Calculated properties

a-HfO2–crystalline Ti3WN4 interface, with 7 O/nm² at the interface; r2SCAN with HSE06 band edges (remark: a learned potential made the glass; doubtful); Schottky barrier height for holes 2.436 eV
a-HfO2–largely disordered Zr3La interface, with 7 O/nm² at the interface; r2SCAN with HSE06 band edges (remark: a learned potential made the glass; doubtful); Schottky barrier height for holes 4.689 eV